DFT results

When Cu as a dilute alloying solute in FeNi3 in I4/mmm is calculated with r2SCAN (remark: it replaces Ni), the heat of solution at saturation is 0.28 eV and the change of volume is 0.8 Å³ per solute atom.